Computed values

monoclinic SrPtGeO5 [C2/c, #15] / r²SCAN / conduction-band density-of-states effective mass 1.0 m_e / electron effective density of states (Nc) at 300 K 2.7e+19 cm⁻³ / spacing of the two lowest CBs 0.53 eV / hole effective mass mh* 1.8 m_e / hole DOS mass mdh 6.3 m_e / valence-band effective DOS at 300 K 3.9e+20 cm⁻³
K2Cu5(OH)4Cl8·2H2O [Pc] / r²SCAN / conduction-band density-of-states effective mass 5.6 m_e / electron effective density of states (Nc) at 300 K 3.4e+20 cm⁻³ / separation between the lowest conduction band and the next one of the same spin 0.00 eV / energy offset to the CBM of the other spin channel 0.19 eV / hole effective mass mh* 8.4 m_e / hole DOS mass mdh 4.9 m_e
rhombohedral TlBe2(BO3)F2 [R32, #155] / r²SCAN / conduction-band density-of-states effective mass 0.60 m_e / electron effective density of states (Nc) at 300 K 1.2e+19 cm⁻³ / spacing of the two lowest CBs 3.15 eV / hole effective mass mh* 5.6 m_e / hole DOS mass mdh 15 m_e / valence-band effective DOS at 300 K 1.4e+21 cm⁻³
MgFe2(PO4)2 [C2/c] / r2SCAN+U / conduction-band density-of-states effective mass 3.2 m_e / electron effective density of states (Nc) at 300 K 1.4e+20 cm⁻³ / separation between the lowest conduction band and the next one of the same spin 0.00 eV / energy offset to the CBM of the other spin channel 0.65 eV / hole DOS mass mdh 18 m_e / valence-band effective DOS at 300 K 1.9e+21 cm⁻³
triclinic HgGeS3 [P-1, #2] / r2SCAN+rVV10 / conduction-band density-of-states effective mass 1.6 m_e / electron effective density of states (Nc) at 300 K 5.3e+19 cm⁻³ / spacing of the two lowest CBs 0.42 eV / hole effective mass mh* 2.0 m_e / hole DOS mass mdh 3.5 m_e / valence-band effective DOS at 300 K 1.7e+20 cm⁻³
triclinic C7H7ClO4 [P-1, #2] / r2SCAN+rVV10 / conduction-band density-of-states effective mass 7.5 m_e / electron effective density of states (Nc) at 300 K 5.2e+20 cm⁻³ / spacing of the two lowest CBs 0.14 eV / hole effective mass mh* 5.2 m_e / hole DOS mass mdh 6.2 m_e / valence-band effective DOS at 300 K 3.9e+20 cm⁻³
monoclinic CaAc2ZrO6 [P21/c, #14] / r²SCAN / conduction-band density-of-states effective mass 1.7 m_e / electron effective density of states (Nc) at 300 K 5.6e+19 cm⁻³ / spacing of the two lowest CBs 0.18 eV / hole effective mass mh* 4.1 m_e / hole DOS mass mdh 6.5 m_e / valence-band effective DOS at 300 K 4.2e+20 cm⁻³
monoclinic Na2BiNpSe4 [P2/m, #10] / r2SCAN+rVV10 / conduction-band density-of-states effective mass 0.64 m_e / electron effective density of states (Nc) at 300 K 1.3e+19 cm⁻³ / separation between the lowest conduction band and the next one of the same spin 0.08 eV / hole effective mass mh* 1.3 m_e / hole DOS mass mdh 3.2 m_e / valence-band effective DOS at 300 K 1.4e+20 cm⁻³
triclinic NH4CuWSe4 [P1, #1] / r2SCAN+rVV10 / conduction-band density-of-states effective mass 2.5 m_e / electron effective density of states (Nc) at 300 K 9.8e+19 cm⁻³ / spacing of the two lowest CBs 0.20 eV / hole effective mass mh* 1.5 m_e / hole DOS mass mdh 2.4 m_e / valence-band effective DOS at 300 K 9.5e+19 cm⁻³
monoclinic Na5AgS3 [C2/c, #15] / r²SCAN / conduction-band density-of-states effective mass 0.27 m_e / electron effective density of states (Nc) at 300 K 3.6e+18 cm⁻³ / spacing of the two lowest CBs 1.62 eV / hole effective mass mh* 1.9 m_e / hole DOS mass mdh 4.8 m_e / valence-band effective DOS at 300 K 2.6e+20 cm⁻³
trigonal NaCuMnSe2 [P3m1, #156] / r²SCAN / conduction-band density-of-states effective mass 0.23 m_e / electron effective density of states (Nc) at 300 K 2.8e+18 cm⁻³ / separation between the lowest conduction band and the next one of the same spin 0.11 eV / hole effective mass mh* 0.91 m_e / hole DOS mass mdh 2.2 m_e / valence-band effective DOS at 300 K 8e+19 cm⁻³
rhombohedral K2LaNb6Cl18 [R-3, #148] / r²SCAN / conduction-band density-of-states effective mass 15 m_e / electron effective density of states (Nc) at 300 K 1.4e+21 cm⁻³ / separation between the lowest conduction band and the next one of the same spin 0.00 eV / energy offset to the CBM of the other spin channel 0.03 eV / hole effective mass mh* 28 m_e / hole DOS mass mdh 9.8 m_e